DFT results

Task: estimate the r²SCAN result for SrY2O4 (Pnma).
Answer: electronic permittivity by r2SCAN 3.87

Task: estimate the r²SCAN result for ordered Mg0.75Cd0.25S (No. 31).
Answer: electronic permittivity by r2SCAN 4.11